SrNiSb (C2/m, #12) was studied in r2SCAN+rVV10, where its bare conduction-electron plasma energy Ep equals 3.10 eV, its smallest principal value of unscreened ħω_p equals 1.41 eV, its lowest plasmon energy equals 12.86 eV, its solar absorptance αs (opaque) equals 56 %, its VLT (10 nm film) equals 44 % and its spectral extent of optical hyperbolicity equals 0.44 eV.
Within r2SCAN meta-GGA, Sc2TaRh5B2 (P4/mbm, #127) is found to have a ρλ product along the least favorable axis of 58.3 ×10⁻¹⁶ Ω m².